{"formula": "CaYAu2Ga4", "sg": "Amm2", "case": "(001) facet, outermost layer Au, subsurface 2 Ga and Y", "xc": "DFT-r2SCAN", "E_vac − EF [eV]": 4.4}